| crystal | symmetry | theory | remark | result |
|---|---|---|---|---|
| Fe$_{9}$Al$_{2}$Ge | P$\bar{3}$m1, No. 164 | DFT-r2SCAN | - | conventional cell volume 145.3 Å³; number of atoms in the cell 12; volume per atom 12.11 Å³ |
| Ni$_{9}$InSb$_{2}$ | P$\bar{3}$m1, No. 164 | DFT-HSE06 | - | conventional cell volume (12 atoms) 149.6 Å³; volume per atom 12.46 Å³ |
| Sc5As2Te2 | Cmce | DFT-r2SCAN | - | conventional cell volume 788.4 Å³; number of atoms in the cell 36; volume per atom 21.90 Å³ |
| magnesium diiodide | I$\bar{4}$2d, No. 122 | PET-OMat-S (machine-learned potential) | doubtful: it relaxed to a cell whose proportions differ from the given one's by over 8% | conventional cell volume (Z = 4) 564.4 Å³ |
| PbO | Pmn21 | r²SCAN+D3(BJ) | doubtful | conventional cell volume 72.71 Å³; number of formula units Z 2 |
| Ge$_{2}$P$_{3}$N | P2$_{1}$, No. 4 | DFT-PBEsol | - | conventional cell volume (12 atoms) 192.5 Å³ |
| Zn2TeSe | P-4m2 | DFT-PBEsol | - | conventional cell volume 201.0 Å³; number of atoms in the cell 8 |
| Ag$_{3}$AuIn$_{4}$N$_{4}$I$_{4}$ | C2, No. 5 | DFT-PBEsol | - | conventional cell volume 765.4 Å³; number of atoms in the cell 32 |